Computed values

Crystal	Space group	System	Functional	Remark	Result
Te3SeO8	C2	-	r²SCAN	doubtful	hole mass (harmonic mean over directions) 2.387 m_e
CdMg4S2Se3	R3m	-	r²SCAN	-	hole mass (harmonic mean over directions) 0.647 m_e
ZnV2O6	Amm2	-	r²SCAN	doubtful	hole mass (harmonic mean over directions) 1.740 m_e
YGeTaO6	P312	(0001) plane strained biaxially by -2%	r²SCAN	doubtful	hole mass (harmonic mean over directions) 2.119 m_e
ZrPtGe	F-43m	-	LDA	-	hole mass (harmonic mean over directions) 0.382 m_e
Cs2Rb2K4PdPt3Te8	P1	-	HSE06	-	hole mass (harmonic mean over directions) 0.567 m_e; energy of mixing from CsRbK2Pt2Te4 and CsRbK2Pd2Te4 in the C2 structure 0.881 meV/atom
HfPtS3Te	P3m1	-	MN15-L	-	hole mass (harmonic mean over directions) 1.794 m_e; median energy of the optical transitions 3.283 eV
GaAl4As2N3	C2	-	mTASK	-	hole mass (harmonic mean over directions) 1.286 m_e
InGaAl2P2Sb2	Pm	-	LAK	-	hole mass (harmonic mean over directions) 0.234 m_e
Cd3MgS2Te2	Pmm2	(100) plane strained biaxially by -0.8%	MS2	-	hole mass (harmonic mean over directions) 0.319 m_e
Mg4GeSiO8	P3m1	-	r²SCAN	-	hole mass (harmonic mean over directions) 3.886 m_e
C6H2Cl2N2O	P212121	keeping the C6H2Br2N2O lattice	r2SCAN+D3(BJ)	doubtful	hole mass (harmonic mean over directions) 8.263 m_e
RbSeO2F	P21/m	(001) plane strained biaxially by +1.6%	TASK	doubtful	hole mass (harmonic mean over directions) 4.577 m_e
C5P4	R3c	-	r2SCAN+D3(BJ)	-	hole mass (harmonic mean over directions) 1.356 m_e; shear modulus (Hill average) 4.06 GPa; Young's modulus (Hill average) 10.19 GPa; elastic constant C11 11.28 GPa; elastic constant C12 6.02 GPa
Mg2P2O7	P21/c	keeping the Fe2P2O7 lattice	r²SCAN	-	hole mass (harmonic mean over directions) 3.180 m_e
Al2B4N5Sb	R3	-	r²SCAN	-	hole mass (harmonic mean over directions) 1.294 m_e; shear modulus (Hill average) 102.8 GPa; Young's modulus (Hill average) 258.4 GPa; elastic constant C11 440.3 GPa; elastic constant C12 129.7 GPa